{"compound": "monoclinic TbSmK2O4", "space_group": "P2/m, no. 10", "method": "DFT-r2SCAN", "unit cell volume (8 atoms) [Å³]": 133.2, "volume per atom [Å³]": 16.65}
{"compound": "triclinic C14H10CuN4O6S2", "space_group": "P-1, no. 2", "method": "r2SCAN+rVV10", "unit cell volume (Z = 2) [Å³]": 819.9}
{"compound": "trigonal HfLi2Cl6", "space_group": "P-31m, no. 162", "method": "r2SCAN+D3(BJ)", "unit cell volume [Å³]": 200.6, "number of atoms in the cell": 9, "volume per atom [Å³]": 22.29}
{"compound": "ScRh3B2", "space_group": "P6/mmm", "method": "DFT-HSE06", "unit cell volume (Z = 1) [Å³]": 74.35}